zinc nitride (Zn₃N₂) (space group No. 69) by PBEsol (remark: doubtful: it relaxed to a cell whose proportions differ from the given one's by over 8%) -> cell volume (Z = 4) 230.4 Å³
Li₃PSe₃S (space group No. 8) by PET-MAD-S 1.6 (machine-learned potential) -> unit cell volume 352.5 Å³, number of atoms in the cell 16
GeBiSe₃ (space group No. 148) by optPBE-vdW -> cell volume (hexagonal axes) 882.4 Å³, number of formula units Z 6
Li₄NiGa₂ (space group No. 166) by r2SCAN -> unit cell volume (hexagonal axes, 21 atoms) 289.8 Å³
BaAg₆Mg₂Ge₄O₁₂ (space group No. 12) by r2SCAN -> volume of the conventional unit cell (50 atoms) 666.5 Å³, volume per atom 13.33 Å³
Pb3CdS4 (space group Pmmm) by PBEsol -> cell volume (Z = 1) 193.6 Å³
insizwaite (platinum dibismuthide) by PET-OMAD-S (machine-learned potential) -> cell volume V 303.3 Å³, number of formula units Z 4
HfZnAl₂ (space group No. 139) by PBEsol -> volume of the unit cell 135.3 Å³, number of atoms in the cell 8
Ti₃Si₅Ge (space group No. 5) by HSE06 -> conventional cell volume 255.0 Å³, number of atoms in the cell 18
Y₂TiO₃(O₂)₂ (space group No. 36) by r²SCAN+rVV10 -> unit cell volume 486.0 Å³, number of atoms in the cell 40
AuZnIn2 (space group P63/mmc) by PBEsol -> volume of the unit cell 171.2 Å³, number of atoms in the cell 8, volume per atom 21.40 Å³
SiGe (space group No. 156) by revTPSS -> unit cell volume 258.5 Å³, number of formula units Z 6
Zn₂SSe (space group No. 160) by RPBE -> unit cell volume (hexagonal axes, 12 atoms) 279.7 Å³
TaRuCoZn (space group F-43m) by OFR2 -> unit cell volume (Z = 4) 215.3 Å³
Al₂GeSe (space group No. 122) by HSE06+D3 -> unit cell volume 366.7 Å³, number of atoms in the cell 16
Ir₃SnPb₂ (space group No. 155) by PBEsol -> unit cell volume (hexagonal axes, Z = 6) 727.8 Å³
4H hexagonal silver by PET-OMat-S (machine-learned potential) -> volume of the unit cell (4 atoms) 71.32 Å³, volume per atom 17.83 Å³
KNaTeO₃ (space group No. 147) by r2SCAN -> cell volume V 214.6 Å³, number of atoms in the cell 12
Na₂Sc₂₄Sb₆N₂₁ (space group No. 12) by r2SCAN -> unit-cell volume 1582 Å³, number of atoms in the cell 106, volume per atom 14.92 Å³
Cs₂Fe₂Zn₄As₅ (space group No. 139) by r2SCAN -> cell volume (Z = 2) 618.0 Å³
Be₂BPN₄ (space group No. 121) by r2SCAN -> volume of the conventional unit cell (Z = 2) 114.7 Å³
CrMnPt₄Al₂ (space group No. 123) by OFR2 (remark: not the ground state) -> unit cell volume (Z = 1) 114.4 Å³
Pt2PoO4 (space group I41/a) by r2SCAN -> volume of the unit cell 350.6 Å³, number of formula units Z 4, volume per atom 12.52 Å³
FeNi2Cu (space group P4/mmm) by r2SCAN -> conventional cell volume 44.52 Å³, number of formula units Z 1
Ca₂Rh₄Sn₃ (space group No. 64) by r2SCAN -> cell volume 707.8 Å³, number of atoms in the cell 36
B20 nickel monosilicide by r2SCAN -> cell volume V (Z = 4) 89.00 Å³, volume per atom 11.12 Å³
vanadium dioxide (VO₂) (space group No. 61) by PET-OMat-S (machine-learned potential) -> volume of the unit cell (24 atoms) 259.1 Å³
GaAl3N3Bi (space group P3m1) by BEEF-vdW -> unit cell volume (8 atoms) 123.7 Å³, volume per atom 15.47 Å³
NbRu₃O₈ (space group No. 12) by AM05 -> unit cell volume (24 atoms) 258.4 Å³
Pt5Ag7 (space group P-3m1) by r²SCAN+D4 -> unit cell volume 191.8 Å³, number of formula units Z 1, volume per atom 15.98 Å³
In₂Se₅S (space group No. 1) by r²SCAN+D3(BJ) -> unit cell volume 224.2 Å³, number of formula units Z 1, volume per atom 28.03 Å³
B2 AuMg by PBEsol -> cell volume V 34.59 Å³, number of atoms in the cell 2